tetragonal ZnNi by DFT (r2SCAN) => energy of formation -0.3 eV per atom
C13H13N5O6 (space group P-1) by r2SCAN+rVV10 => energy of formation -0.2 eV per atom
GeAs4STe6 (space group P-3m1) by DFT (r2SCAN) (remark: doubtful: it includes the strain energy of another functional's geometry) => energy of formation 0.0 eV per atom
Cr5VSi2 (space group P-4m2) by DFT (r2SCAN) => energy of formation -0.2 eV per atom
SnAl3Pt4Sr2 (space group P-4m2) by DFT (r2SCAN) => energy of formation -1.0 eV per atom
Sn3Si3C4Ge2 (space group P3m1) by DFT (r2SCAN) (remark: doubtful: it includes the strain energy of another functional's geometry) => energy of formation 0.5 eV per atom
Cu5Zr (space group P6/mmm) by DFT-PBEsol => energy of formation -0.1 eV per atom
AgPt6Nb (space group P4/mmm) by DFT (r2SCAN) => energy of formation -0.4 eV per atom
caesium antimony bromide (space group P-3m1) by r2SCAN+rVV10 => energy of formation -1.3 eV per atom
Ti5VCN5 (space group P3m1) by SevenNet-0 (machine-learned potential) => energy of formation -1.5 eV per atom
CuAg (space group P4/mmm) by SevenNet-l3i5 (machine-learned potential) => energy of formation 0.0 eV per atom
Sc4GeS2 (space group I41/amd) by DFT (r2SCAN) => energy of formation -1.5 eV per atom